According to r2SCAN+rVV10, Ta3N5(001) [Cmcm] with a FeSe2(001) [Pnnm] overlayer has an interface separation energy of 1.10 J/m², a shortest film–substrate distance of 1.89 Å and an interfacial dipole energy of 0.631 eV.
At the r2SCAN+rVV10 level, YN(100) [Fm-3m] with a ZnSe(100) [F-43m] overlayer shows an interface separation energy of 1.14 J/m², a shortest film–substrate distance of 1.98 Å and an interfacial dipole energy of 1.61 eV.
According to r2SCAN+rVV10, Nb2C(011) [Pnma] with a Ni3S2(10-11) [R32] overlayer has an interface separation energy of 3.29 J/m², a shortest film–substrate distance of 1.92 Å and a work function of Ni3S2 minus that of Nb2C of 0.83 eV.
According to r2SCAN+rVV10, YCu5(10-10) [P6/mmm] with a Ru(10-11) [P63/mmc] overlayer has an interface separation energy of 3.99 J/m², a shortest film–substrate distance of 2.44 Å and a work function of Ru minus that of YCu5 of 1.62 eV.